With r2SCAN+U, we obtain for MnTiWO6 in P-31c an elastic constant (C11) of 304 GPa, an elastic constant (C12) of 141 GPa, an elastic constant (C13) of 66.1 GPa, an elastic constant (C33) of 152 GPa, an elastic constant (C44) of 48.0 GPa and an elastic constant (C15) of -0.6 GPa.